DFT results

- Ba4CuInS6 (P21/c): r2SCAN+rVV10 average electron effective mass 0.60 m₀
- NaAg3SiSe4 (P-43m): DFT (r2SCAN) (remark: doubtful) average electron effective mass 0.48 m₀
- Rb3Sr2TaO6 (C2/m, no. 12): DFT (r2SCAN) average electron effective mass 0.58 m₀
- K3PO3S (P21/m, no. 11): DFT (r2SCAN) average electron effective mass 0.45 m₀
- MgAs2 (I4122, no. 98): TASK (remark: doubtful) average electron effective mass 0.20 m₀
- C11H13ClN2O (P-1, no. 2): r2SCAN+rVV10 average electron effective mass 7.40 m₀
- Ge3Se4O2 (P1, no. 1): DFT (r2SCAN) average electron effective mass 0.39 m₀
- Cs2Ag2PbF6 (C2/m): DFT (r2SCAN) average electron effective mass 1.10 m₀